r2SCAN+rVV10 run on Y8BTe4S3 (space group R-3m, No. 166) finished: elastic tensor component C11 = 143 GPa, elastic tensor component C12 = 36.0 GPa, elastic tensor component C13 = 53.4 GPa, elastic tensor component C33 = 137 GPa, elastic tensor component C44 = 62.4 GPa, elastic tensor component C14 = -20.0 GPa